Calculated properties

With r²SCAN+rVV10, we obtain for rhombohedral MoTeS (R3m, rhombohedral) a layer strain upon isolation from the bulk of 0.0 %, a stacking period per layer in the parent crystal of 6.55 Å and a shortest interlayer contact distance d_min of 3.73 Å.